Computed values

Formula	Symmetry	Method	Result
titanium copper germanide TiCuGe	No. 62	r2SCAN	mean Bader charge (Ti) 1.34 e; mean Bader charge (Cu) -0.32 e; mean Bader charge (Ge) -1.02 e
ClFeLiMoO4	No. 11	r²SCAN+U	mean Bader charge (Li) 0.91 e; mean Bader charge (Fe) 1.51 e; mean Bader charge (Mo) 2.79 e; mean Bader charge (O) -1.11 e; mean Bader charge (Cl) -0.78 e
PdCuAg4 intermetallic	No. 12	r2SCAN	mean Bader charge (Pd) -0.26 e; mean Bader charge (Cu) 0.17 e; mean Bader charge (Ag) 0.02 e
YScMn2Si2	P4mm	r2SCAN	mean Bader charge (Y) 1.54 e; mean Bader charge (Sc) 1.47 e; mean Bader charge (Mn) 0.26 e; mean Bader charge (Si) -1.76 e
MgPd6Cu5 intermetallic	No. 71	r2SCAN	mean Bader charge (Mg) 1.60 e; mean Bader charge (Pd) -0.44 e; mean Bader charge (Cu) 0.21 e
CrFe5O24P6	No. 146	r²SCAN+U	mean Bader charge (Fe) 2.04 e; mean Bader charge (Cr) 2.01 e; mean Bader charge (P) 3.90 e; mean Bader charge (O) -1.48 e
C11H9CuIN3O	No. 2	r²SCAN+rVV10	mean Bader charge (Cu) 0.54 e; mean Bader charge (C) 0.25 e; mean Bader charge (O) -0.77 e; mean Bader charge (N) -1.08 e; mean Bader charge (H) 0.14 e; mean Bader charge (I) -0.52 e
scandium telluride ScTe2	No. 71	r²SCAN+rVV10	mean Bader charge (Sc) 1.64 e; mean Bader charge (Te) -0.82 e
potassium lead thorium telluride K2PbTh2Te6	No. 12	r²SCAN+rVV10	mean Bader charge (K) 0.80 e; mean Bader charge (Pb) 0.80 e; mean Bader charge (Th) 2.06 e; mean Bader charge (Te) -1.09 e
gadolinium yttrium oxide Gd3Y13O24	No. 1	r2SCAN	mean Bader charge (Gd) 2.12 e; mean Bader charge (Y) 2.21 e; mean Bader charge (O) -1.46 e
CoCrN2	R3m	r2SCAN	mean Bader charge (Co) 1.09 e; mean Bader charge (Cr) 1.58 e; mean Bader charge (N) -1.33 e
Ag4In5Ga	C2/m	r2SCAN	mean Bader charge (Ag) -0.29 e; mean Bader charge (In) 0.19 e; mean Bader charge (Ga) 0.19 e
I6O18PdRb2	No. 148	r2SCAN	mean Bader charge (Rb) 0.90 e; mean Bader charge (Pd) 1.58 e; mean Bader charge (I) 2.68 e; mean Bader charge (O) -1.08 e
Ti2MoSn	P4/mmm	r2SCAN	mean Bader charge (Ti) 1.09 e; mean Bader charge (Mo) -0.97 e; mean Bader charge (Sn) -1.21 e
magnesium nickel phosphide MgNi2P	No. 62	r2SCAN	mean Bader charge (Mg) 1.63 e; mean Bader charge (Ni) -0.35 e; mean Bader charge (P) -0.94 e
Ru6GaAl5 intermetallic	No. 71	r2SCAN	mean Bader charge (Ru) -1.80 e; mean Bader charge (Ga) 0.47 e; mean Bader charge (Al) 2.07 e
ZnPdGaO4	C2/m	r2SCAN	mean Bader charge (Zn) 1.34 e; mean Bader charge (Pd) 1.25 e; mean Bader charge (Ga) 1.98 e; mean Bader charge (O) -1.14 e
zirconium iridium phosphide Zr2Ir4P3	No. 189	r2SCAN	mean Bader charge (Zr) 1.79 e; mean Bader charge (Ir) -0.70 e; mean Bader charge (P) -0.25 e
HfTi2Pd intermetallic	No. 99	r2SCAN	mean Bader charge (Hf) 0.43 e; mean Bader charge (Ti) 0.54 e; mean Bader charge (Pd) -1.51 e
CrFe2Rh2 intermetallic	No. 15	r2SCAN	mean Bader charge (Cr) 0.80 e; mean Bader charge (Fe) 0.35 e; mean Bader charge (Rh) -0.76 e
francium ruthenium oxide FrRu2O8	No. 166	r2SCAN	mean Bader charge (Fr) 0.96 e; mean Bader charge (Ru) 2.34 e; mean Bader charge (O) -0.70 e
As2Si2TaTi	No. 99	r2SCAN	mean Bader charge (Ti) 1.39 e; mean Bader charge (Ta) 1.28 e; mean Bader charge (Si) -0.49 e; mean Bader charge (As) -0.85 e
Sc2Co3	Immm	r2SCAN	mean Bader charge (Sc) 1.49 e; mean Bader charge (Co) -1.00 e
lanthanum bismuth arsenide La4Bi3As	No. 65	r²SCAN+rVV10	mean Bader charge (La) 1.58 e; mean Bader charge (Bi) -1.54 e; mean Bader charge (As) -1.73 e